DFT results

With r²SCAN, we obtain for Ba2WN3 (P-1) an elastic tensor component C11 of 108 GPa, an elastic tensor component C12 of 57.1 GPa, an elastic tensor component C13 of 47.0 GPa, an elastic tensor component C22 of 140 GPa, an elastic tensor component C23 of 56.7 GPa and an elastic tensor component C33 of 148 GPa. With r2SCAN+rVV10, we obtain for the Y3ReC3(010) surface (Cmcm) a work function of 2.57 eV.